Calculated properties

Crystal & Symmetry & Case & Method & Result \\
\hline
O6ScY3 & R-3 & - & r²SCAN & electron Fröhlich coupling constant 1.93; polaron binding energy for electrons 152 meV; electron polaron mass 0.90 m_e; average LO phonon energy 77 meV \\
potassium μ-oxo-bis(pentachlororuthenate(IV)) & I4/mmm & N replacing O, host decomposition products as atomic reservoirs & r²SCAN+rVV10 with HSE06 band edges & ΔEf(q = -1) with the Fermi energy at the VBM 2.19 eV \\
Tl on β-Ga2O3(010) & - & - & r²SCAN & areal energy density of the interface 1.51 J/m^2 \\
CaCl4CsK & I4mm & - & r²SCAN & r2SCAN Eg w/o SOC 5.70 eV \\